Simulation summary

Calculations on ZnTeO4 (P2/c, No. 13) with MACE-MPA-0 (machine-learned potential) yield a cell volume V of 140.8 Å³ and a number of formula units Z of 2.
Calculations on B82-AlZr2 (P6_3/mmc, No. 194) with r2SCAN+rVV10 yield a unit-cell volume of 122.5 Å³, a number of atoms in the cell of 6 and a volume per atom of 20.42 Å³.
Calculations on Al2BiLuO6 (P4/mmm, No. 123) with TM yield a unit-cell volume (10 atoms) of 102.2 Å³ and a volume per atom of 10.22 Å³.
Calculations on ZnPb2S2Se (Cmc2_1, No. 36) with GGA-PBEsol yield a unit cell volume of 666.6 Å³ and a number of atoms in the cell of 24.